r²SCAN shifted to the HSE06 gap predicts that ZnCN$_{2}$ in R$\bar{3}$m has a refractive index at 589 nm (across c) of 1.82 and a refractive index at 589 nm (along c) of 2.71.
r²SCAN+U shifted to the HSE06 gap gives KMo5O13 in P21 a refractive index at 589 nm (at 16° from c) of 2.39, a refractive index at 589 nm (at 33° from a) of 2.64 and a refractive index at 589 nm (along b) of 2.67.
r²SCAN shifted to the HSE06 gap gives AgSbSiO$_{5}$ in Pnna a refractive index at 589 nm (along a) of 1.78, a refractive index at 589 nm (along b) of 1.77 and a refractive index at 589 nm (along c) of 1.80.
r²SCAN shifted to the HSE06 gap predicts that In2PaVO8 in Cmmm has a refractive index at 589 nm (along a) of 2.53, a refractive index at 589 nm (along b) of 2.24 and a refractive index at 589 nm (along c) of 2.59.
r²SCAN+rVV10 shifted to the HSE06 gap predicts that LiSr$_{2}$YTe$_{4}$ in P2/m has a refractive index at 589 nm (at 45° from c) of 2.76, a refractive index at 589 nm (along b) of 2.82 and a refractive index at 589 nm (at 26° from a) of 2.89.
r²SCAN+rVV10 shifted to the HSE06 gap gives C$_{4}$H$_{7}$KO$_{6}$ in Cc a refractive index at 589 nm (along b) of 1.54, a refractive index at 589 nm (at 11° from a) of 1.57 and a refractive index at 589 nm (at 21° from c) of 1.57.
r²SCAN+U+rVV10 shifted to the HSE06 gap gives MgV$_{6}$O$_{5}$F$_{19}$ in P1 a refractive index at 589 nm (at 32° from c) of 1.83, a refractive index at 589 nm (at 37° from a) of 1.86 and a refractive index at 589 nm (at 16° from b) of 2.03.
r²SCAN shifted to the HSE06 gap gives Ba$_{2}$(O$_{2}$)F$_{2}$ in P2$_{1}$/c a refractive index at 589 nm (at 24° from a) of 1.64, a refractive index at 589 nm (at 16° from c) of 1.66 and a refractive index at 589 nm (along b) of 1.72.
r²SCAN shifted to the HSE06 gap predicts that Rb$_{3}$BiPu$_{2}$O$_{9}$ in P3m1 has a refractive index at 589 nm (across c) of 2.65 and a refractive index at 589 nm (along c) of 2.63.
r²SCAN+rVV10 shifted to the HSE06 gap predicts that K$_{4}$PH in C2/c has a refractive index at 589 nm (at 9° from a) of 2.19, a refractive index at 589 nm (along b) of 1.94 and a refractive index at 589 nm (nearly perpendicular to the ab plane) of 2.43.
r²SCAN+rVV10 shifted to the HSE06 gap gives BaSnTe$_{2}$ in P2$_{1}$/c a refractive index at 589 nm (along b) of 3.98, a refractive index at 589 nm (perpendicular to the bc plane) of 4.02 and a refractive index at 589 nm (along c) of 5.87.
r²SCAN shifted to the HSE06 gap with spin–orbit coupling gives KBi(IO3)3(OH) in P-1 a refractive index at 589 nm (at 33° from a) of 2.00, a refractive index at 589 nm (at 29° from c) of 2.12 and a refractive index at 589 nm (at 13° from b) of 2.18.
r²SCAN+rVV10 shifted to the HSE06 gap gives C$_{12}$H$_{30}$N$_{4}$O$_{4}$ in P$\bar{1}$ a refractive index at 589 nm (at 29° from c) of 1.54, a refractive index at 589 nm (at 20° from a) of 1.62 and a refractive index at 589 nm (at 49° from b) of 1.63.
r²SCAN+rVV10 shifted to the HSE06 gap gives 2H-TaS$_{2}$ a refractive index at 589 nm (across c) of 2.91 and a refractive index at 589 nm (along c) of 2.15.
r²SCAN+U shifted to the HSE06 gap predicts that SrTi$_{3}$(BO$_{3}$)$_{4}$ in C2 has a refractive index at 589 nm (at 44° from c) of 1.60, a refractive index at 589 nm (along b) of 1.83 and a refractive index at 589 nm (at 21° from a) of 1.93.
r²SCAN shifted to the HSE06 gap gives Rb$_{6}$AmO$_{6}$ in R$\bar{3}$ a refractive index at 589 nm (across c) of 1.97 and a refractive index at 589 nm (along c) of 1.90.
r²SCAN shifted to the HSE06 gap predicts that BaDy2PdO5 in P4/mbm has a refractive index at 589 nm (across c) of 2.17 and a refractive index at 589 nm (along c) of 2.27.
r²SCAN+rVV10 shifted to the HSE06 gap predicts that Y$_{2}$SiBr$_{2}$ in P$\bar{3}$m1 has a refractive index at 589 nm (across c) of 1.64 and a refractive index at 589 nm (along c) of 3.13.
r²SCAN shifted to the HSE06 gap gives Ba$_{2}$SrRe$_{2}$N$_{6}$ in C2/m a refractive index at 589 nm (at 10° from c) of 2.19, a refractive index at 589 nm (along b) of 2.48 and a refractive index at 589 nm (at 22° from a) of 2.49.
r²SCAN+rVV10 shifted to the HSE06 gap predicts that C₄H₁₂AuN in #129 has a refractive index at 589 nm (across c) of 2.05 and a refractive index at 589 nm (along c) of 2.03.
r²SCAN+rVV10 shifted to the HSE06 gap predicts that C$_{11}$H$_{17}$ClO$_{3}$Pd in P$\bar{1}$ has a refractive index at 589 nm (at 37° from a) of 1.66, a refractive index at 589 nm (at 30° from b) of 1.76 and a refractive index at 589 nm (at 44° from c) of 1.79.
r²SCAN+rVV10 shifted to the HSE06 gap gives C$_{26}$H$_{10}$F$_{2}$N$_{4}$Se$_{2}$ in P$\bar{1}$ a refractive index at 589 nm (at 47° from c) of 1.36, a refractive index at 589 nm (at 21° from a) of 1.19 and a refractive index at 589 nm (at 36° from b) of 2.23.
r²SCAN shifted to the HSE06 gap gives MgMnSe2 in R-3m a refractive index at 589 nm (across c) of 2.82 and a refractive index at 589 nm (along c) of 2.83.
r²SCAN+U shifted to the HSE06 gap predicts that LiFeV(P$_{2}$O$_{7}$)$_{2}$ in P1 has a refractive index at 589 nm (at 50° from b) of 1.73, a refractive index at 589 nm (at 28° from c) of 1.80 and a refractive index at 589 nm (at 34° from a) of 1.84.